Simulation summary

Crystal & Space group & Method & Result \\
\hline
La$_4$Cu$_3$O$_4$S$_4$ & #121 & r²SCAN & shear modulus 40 GPa; Young's modulus 104 GPa \\
Ca$_8$Bi$_5$At & #82 & r2SCAN+rVV10 & energy above hull 0.0 meV/atom; density 5.81 g/cm³; formation energy with spin-orbit coupling -1.100 eV/atom \\
Tl3YSc2Se6 & C2/m & HSE06 & theoretical band gap 1.27 eV \\
C$_{14}$H$_{16}$N$_2$S & #2 & r2SCAN+rVV10 & nearest neighbours (H–N) 1.01 Å; nearest neighbours (C–H) 1.08 Å; nearest neighbours (C–N) 1.31 Å; nearest neighbours (C–C) 1.36 Å; nearest neighbours (C–S) 1.73 Å \\